DFT results

* AuCa₂ in Cmce, orthorhombic: HSE06 hybrid DFT cell volume 415.1 Å³, number of atoms in the cell 12, volume per atom 34.59 Å³
* SnSi₅N₈ in I4̄, tetragonal: DFT-LDA volume of the conventional unit cell 287.4 Å³, number of formula units Z 2